When HfCu (P4mm) is calculated with DFT (r2SCAN), the electron count per formula unit in the interstitial region is 0.09.
When SrCa2Mg9 (R-3m, No. 166) is calculated with DFT (r2SCAN), the electron count per formula unit in the interstitial region is 0.20.
When Ca8CuZn2 (Cm, No. 8) is calculated with DFT (r2SCAN), the electron count per formula unit in the interstitial region is 0.26.
When Rb5AuO (C2/c, No. 15) is calculated with DFT (r2SCAN), the electron count per formula unit in the interstitial region is 0.32.
When Y5Al2Sb (I4/mcm, No. 140) is calculated with DFT (r2SCAN), the electron count per formula unit in the interstitial region is 0.19.
We ran DFT (r2SCAN) on Sr5Si2Bi (I4/mcm, No. 140) and found that its electron count per formula unit in the interstitial region is 0.33.
We ran DFT (r2SCAN) on Sc8ZnGa2 (C2/m, No. 12) and found that its electron count per formula unit in the interstitial region is 0.28.
We ran DFT (r2SCAN) on Li6LaPd2 (P4/mmm) and found that its electron count per formula unit in the interstitial region is 2.36.
We ran DFT (r2SCAN) on Li15MgCd4 (P4/mmm, No. 123) and found that its electron count per formula unit in the interstitial region is 0.26.